Crystal  Space group  Case  Method  Share of the heat-carrying phonons' scattering that is by four-phonon collisions at 300 K by the Boltzmann equation in r2SCAN [%]  Free path beyond which half of the heat is carried at 300 K by the Boltzmann equation in r2SCAN [nm]
CoS$_{4}$Zn$_{3}$  I-42m, No. 121  temperature: 300  r²SCAN  20.5  406.2